First-principles data

When NaVF4 (space group P21/c) is calculated with PBE+U, the cell volume V (24 atoms) is 330.0 Å³ and the volume per atom is 13.75 Å³.
We ran DFT (r2SCAN) on β-bismuth oxide and found that its cell volume is 348.8 Å³ and its number of formula units Z is 4.